First-principles data

[r2SCAN] trigonal Ba3Zr2PbO9 in P-3m1 (remark: doubtful): directionally averaged hole effective mass (harmonic mean) = 1.258 m₀
[r2SCAN+rVV10] orthorhombic KMgI3 in Pnma: modulus of rigidity (G) = 11 GPa, E-modulus = 27 GPa
[r2SCAN] InMnGaF6 in P312, +3% biaxial strain in the (0001) plane (remark: without LO-TO splitting): highest phonon wavenumber at q = 0 (without LO–TO splitting) = 499 1/cm
[r2SCAN] orthorhombic Sc5Rh6Au in Immm: L* value = 74, a* = 2, b* (CIELAB color) = 6, C*ab = 7
[r2SCAN] monoclinic MgPd4Pt2 in C2/m: density of states at the Fermi energy = 1.07 per eV per atom
[MACE-MPA-0 (machine-learned potential)] hexagonal TiMoCN in P63mc, phosphorus at the nitrogen position (P(N)), sublattice concentration 1/8: substitution energy = 1.87 eV
[r2SCAN+rVV10] triclinic ZnInAlTeSe3 in P1, at T = 600 K: phonon frequency below which 50% of the heat is carried for a grain size of 100 nm = 40 1/cm, phonon frequency below which 90% of the heat is carried for a grain size of 100 nm = 78 1/cm
[r2SCAN] rhombohedral CsNa(BF4)2 in R-3: hull distance = 5 meV/atom, cohesive energy Ec = 4.98 eV/atom, ρ_calc = 2.99 g/cc
[r2SCAN+rVV10] monoclinic Sr2Ni in C2/m: worst-axis resistivity scaling figure of merit ρ0 × λ = 69.4 ×10⁻¹⁶ Ω m²
[PBEsol] monoclinic CuGeO3 in P21/c, under biaxial strain of +3% in the (001) plane, other dimensions fixed: average DOS within approximately ±0.4 eV of the Fermi level = 0.469 states/eV per atom, strain energy = 15.45 meV/atom, average in-plane normal stress (+ tensile, − compressive) = 8.071 GPa
[r2SCAN+rVV10] tetragonal In4As3Te in I-42m: L* value = 62, a* = -4, b* (CIELAB color) = -8, C*ab = 9
[r2SCAN] tetragonal LiY4Se5 in I4/m: Y 4d PDOS at EF (states/eV/Y atom) = 0.66, Se 4p PDOS at EF (states/eV/Se atom) = 0.060
[PBEsol+D3(BJ)] tetragonal KCuH2 in I-42d: calculated lowest direct bandgap = 2.586 eV
[r2SCAN+U] cubic MgCo2O4 in Fd-3m: ν of the strongest IR band = 553 1/cm, infrared intensity IIR of the strongest IR-active phonon = 2087 km/mol, total intensity of the IR-active modes = 3522 km/mol, highest polar longitudinal optical phonon frequency = 748 1/cm
[r2SCAN] CaNi in P63/mmc (remark: doubtful): lowest zone-center optical phonon frequency (negative if imaginary) = 30.55 1/cm
[r2SCAN] monoclinic Cs2S2O3·H2O in C2/m: formation energy = -1.49 eV/atom
[r2SCAN] CuSi2P3 in Cc (remark: signs depend on the cell's orientation): piezoelectric strain constant d31 = 0.5 pC/N, piezoelectric strain constant d32 = 0.6 pC/N, piezoelectric strain constant d33 = -1.7 pC/N, piezoelectric strain constant d35 = 0.6 pC/N
[r2SCAN] orthorhombic WNiB in Pnma: principal component of the electric field gradient at the boron site = 0.38 ×10²¹ V/m², EFG asymmetry parameter η at the B site = 0.39, B quadrupolar coupling constant CQ (absolute value) = 0.370 MHz, highest nuclear quadrupole resonance frequency of boron = 0.190 MHz
[PBEsol+SOC] tetragonal Np2Pd2In in P4/mbm, (1 0 0) surface plane, slab thickness = 7.5 Å (remark: not the ground state; doubtful): average DOS within approximately ±0.2 eV of the Fermi level = 2.599 states/eV per atom
[r2SCAN+rVV10] orthorhombic AuF in Pnma: first moment of the normalized phonon density of states = 204 1/cm, first-moment Debye temperature = 391 K, widest gap in the phonon density of states = 54 1/cm, phonon zero-point energy EZP = 37.9 meV/atom, gravimetric heat capacity at constant volume (298 K) = 0.209 J g⁻¹ K⁻¹
[r2SCAN] orthorhombic LaNi2GaN in Cmcm: Ni quadrupolar coupling constant CQ (absolute value) = 4.94 MHz, highest nuclear quadrupole resonance frequency of nickel = 2.48 MHz, principal component of the electric field gradient at the gallium site = 6.83 ×10²¹ V/m², EFG asymmetry parameter η at the Ga site = 0.24, Ga quadrupolar coupling constant CQ (absolute value) = 28.2 MHz, highest nuclear quadrupole resonance frequency of gallium = 14.3 MHz
[r2SCAN+rVV10 with HSE06 band edges] AlInAs2(001) [zincblende (100)]/Te(10-10) heterointerface: ΔEv (AlInAs2 relative to Te) = -0.531 eV, ΔEc (AlInAs2 relative to Te) = 0.455 eV
[r2SCAN] bixbyite In2O3 in Ia-3, Ga on In's site next to Ga on In's site: (+1/0) CTL above the VBM = -0.06 eV
[r2SCAN with HSE06 band edges] YGe on F-terminated diamond(111) (remark: this method failed its lab check): n-SBH = 0.93 eV, p-SBH = 4.37 eV